With DFT (r2SCAN), we obtain for Si0.66Sr0.26B0.08O0.73N0.647 glass (remark: a learned potential made the glass) a low-frequency dielectric constant of 8.227.
Calculations on (HfO2)0.92(TeO2)0.08 glass with DFT (r2SCAN) (remark: a learned potential made the glass) yield a low-frequency dielectric constant of 18.847.
Calculations on a-Al0.69B0.31O0.95N0.37 with DFT (r2SCAN) (remark: a learned potential made the glass) yield a low-frequency dielectric constant of 8.399.
With DFT (r2SCAN), we obtain for amorphous In90Sn10 oxide (remark: a learned potential made the glass) a low-frequency dielectric constant of 15.854.